Crystal  Symmetry  Functional  Result
Ta5Mo4Au  P4/mmm  DFT (r2SCAN)  distance to the convex hull 42 meV/atom; E_coh per atom 6.72 eV atom⁻¹; density of states at the Fermi level 0.83 per eV per atom; band-structure Sommerfeld coefficient γ_band 19.5 mJ/(mol K²); crystal density 14.58 g cm⁻³; formation energy per atom including spin-orbit coupling -0.164 eV atom⁻¹
NbNi2TeSe2  P21/m  r2SCAN+rVV10  distance to the convex hull 25 meV/atom; E_coh per atom 4.65 eV atom⁻¹; density of states at the Fermi level 0.49 per eV per atom; band-structure Sommerfeld coefficient γ_band 6.90 mJ/(mol K²); crystal density 6.52 g cm⁻³; formation energy per atom including spin-orbit coupling -0.567 eV atom⁻¹
Ti3NiRh2Ga3  P-62m  DFT (r2SCAN)  distance to the convex hull 0.0 meV/atom; E_coh per atom 4.98 eV atom⁻¹; density of states at the Fermi level 0.21 per eV per atom; band-structure Sommerfeld coefficient γ_band 4.50 mJ/(mol K²); crystal density 7.89 g cm⁻³
Ho2Cr2C3  C2/m  DFT (r2SCAN)  distance to the convex hull 0.0 meV/atom; density of states at the Fermi level 0.39 per eV per atom; band-structure Sommerfeld coefficient γ_band 6.37 mJ/(mol K²); crystal density 8.42 g cm⁻³; μ_net without 4f moments 0.00 μB per formula unit
LaNiRhSi2  I-4m2  DFT (r2SCAN)  distance to the convex hull 66 meV/atom; E_coh per atom 5.58 eV atom⁻¹; density of states at the Fermi level 0.55 per eV per atom; band-structure Sommerfeld coefficient γ_band 6.55 mJ/(mol K²); crystal density 6.96 g cm⁻³
ScAuAl  P-62c  DFT (r2SCAN)  distance to the convex hull 0.0 meV/atom; E_coh per atom 4.51 eV atom⁻¹; density of states at the Fermi level 0.40 per eV per atom; band-structure Sommerfeld coefficient γ_band 2.82 mJ/(mol K²); crystal density 8.09 g cm⁻³; formation energy per atom including spin-orbit coupling -0.866 eV atom⁻¹
ZrFe5Si3  P4/mmm  DFT (r2SCAN)  distance to the convex hull 13 meV/atom; E_coh per atom 5.18 eV atom⁻¹; density of states at the Fermi level 0.42 per eV per atom; band-structure Sommerfeld coefficient γ_band 8.82 mJ/(mol K²); crystal density 6.45 g cm⁻³
BaPtSb2  Cmcm  r2SCAN+rVV10  distance to the convex hull 0.0 meV/atom; E_coh per atom 4.43 eV atom⁻¹; density of states at the Fermi level 0.32 per eV per atom; band-structure Sommerfeld coefficient γ_band 3.04 mJ/(mol K²); crystal density 8.59 g cm⁻³; formation energy per atom including spin-orbit coupling -0.931 eV atom⁻¹
ZrRuAl2  P4/mmm  DFT (r2SCAN)  distance to the convex hull 100 meV/atom; E_coh per atom 5.42 eV atom⁻¹; density of states at the Fermi level 0.68 per eV per atom; band-structure Sommerfeld coefficient γ_band 6.44 mJ/(mol K²); crystal density 6.31 g cm⁻³
IrPd4Zn5  P4/mmm  DFT (r2SCAN)  distance to the convex hull 11 meV/atom; E_coh per atom 3.61 eV atom⁻¹; density of states at the Fermi level 0.26 per eV per atom; band-structure Sommerfeld coefficient γ_band 6.1 mJ/(mol K²); crystal density 11.36 g cm⁻³; formation energy per atom including spin-orbit coupling -0.519 eV atom⁻¹
Ba5Hg2Sb4O2  C2/m  r2SCAN+rVV10  distance to the convex hull 0.0 meV/atom; E_coh per atom 3.78 eV atom⁻¹; density of states at the Fermi level 0.08 per eV per atom; band-structure Sommerfeld coefficient γ_band 2.5 mJ/(mol K²); crystal density 7.02 g cm⁻³; formation energy per atom including spin-orbit coupling -1.528 eV atom⁻¹
Ce3O4Te  P4/mmm  r2SCAN+U  distance to the convex hull 0.0 meV/atom; density of states at the Fermi level 0.89 per eV per atom; band-structure Sommerfeld coefficient γ_band 16.88 mJ/(mol K²); crystal density 6.89 g cm⁻³; DOS(E_F) (with SOC) 0.90 per eV per atom
La6Sn2GeTe3  C2/m  r2SCAN+rVV10  distance to the convex hull 28 meV/atom; E_coh per atom 5.09 eV atom⁻¹; density of states at the Fermi level 0.15 per eV per atom; band-structure Sommerfeld coefficient γ_band 4.2 mJ/(mol K²); crystal density 6.18 g cm⁻³; formation energy per atom including spin-orbit coupling -1.440 eV atom⁻¹
Mg2Au2Zn  P4/mbm  DFT (r2SCAN)  distance to the convex hull 63 meV/atom; E_coh per atom 2.78 eV atom⁻¹; density of states at the Fermi level 0.30 per eV per atom; band-structure Sommerfeld coefficient γ_band 3.60 mJ/(mol K²); crystal density 9.21 g cm⁻³; formation energy per atom including spin-orbit coupling -0.446 eV atom⁻¹
Pd3PtAg4  Immm  DFT (r2SCAN)  distance to the convex hull 48 meV/atom; E_coh per atom 3.71 eV atom⁻¹; density of states at the Fermi level 0.47 per eV per atom; band-structure Sommerfeld coefficient γ_band 8.80 mJ/(mol K²); crystal density 12.18 g cm⁻³; formation energy per atom including spin-orbit coupling -0.025 eV atom⁻¹
Ti6CuP2  P-62m  DFT (r2SCAN)  distance to the convex hull 66 meV/atom; E_coh per atom 5.08 eV atom⁻¹; density of states at the Fermi level 0.70 per eV per atom; band-structure Sommerfeld coefficient γ_band 14.94 mJ/(mol K²); crystal density 5.09 g cm⁻³